r2SCAN meta-GGA predicts that tetragonal BaO$_6$Ta$_2$ (No. 123) has a conventional cell volume (Z = 1) of 127.2 Å³. r2SCAN meta-GGA predicts that TiTa3W9Ru2 (I4mm) has a volume of the conventional unit cell of 478.5 Å³ and a number of atoms in the cell of 30. LAK predicts that orthorhombic BaO$_2$ (No. 62) has a unit cell volume of 206.8 Å³ and a number of atoms in the cell of 12. vdW-DF2 predicts that hexagonal Mo$_2$S$_8$TiW (No. 187) has a volume of the conventional unit cell (12 atoms) of 243.6 Å³. HISS predicts that tetragonal Ni$_2$RuW (No. 139) has a unit cell volume of 97.44 Å³ and a number of formula units Z of 2. GGA-PBE gives MgZrN2 (Fd-3m) a conventional cell volume of 745.6 Å³, a number of formula units Z of 16 and a volume per atom of 11.65 Å³. r2SCAN meta-GGA predicts that monoclinic AcCs$_2$LaSe$_4$ (No. 10) has a unit-cell volume of 302.1 Å³ and a number of formula units Z of 1. PET-OMAD-S+D3(BJ) (machine-learned potential) predicts that hexagonal AlBBaF$_2$O$_3$ (No. 190) has a unit cell volume (Z = 2) of 186.5 Å³ and a volume per atom of 11.66 Å³. r2SCAN meta-GGA predicts that monoclinic Ni$_5$Sb$_2$ (No. 12) has a cell volume V (28 atoms) of 372.1 Å³. r2SCAN+rVV10 gives orthorhombic Mg$_2$O$_3$Zn (No. 36) a unit-cell volume (Z = 4) of 281.0 Å³. r2SCAN+rVV10 gives HgPb7 (Fm-3m) a unit cell volume (32 atoms) of 944.0 Å³. HSE06 hybrid DFT predicts that orthorhombic AsGaO$_4$ (No. 65) has a volume of the conventional unit cell of 114.1 Å³ and a number of atoms in the cell of 12. rVV10 gives orthorhombic ordered Sn$_{0.5}$Ge$_{0.5}$S (No. 31) a cell volume (8 atoms) of 192.5 Å³ and a volume per atom of 24.06 Å³. GGA-PBEsol predicts that trigonal F$_6$K$_2$Po (No. 162) has a cell volume V of 175.2 Å³, a number of formula units Z of 1 and a volume per atom of 19.47 Å³. GGA-PBEsol predicts that monoclinic Ge$_2$HfSi$_2$Ti$_3$ (No. 6) has a unit cell volume of 127.5 Å³ and a number of formula units Z of 1. PBEsol+D3(BJ)-ATM predicts that LiZrNbAg (Pmm2) has a unit-cell volume (8 atoms) of 134.6 Å³ and a volume per atom of 16.83 Å³.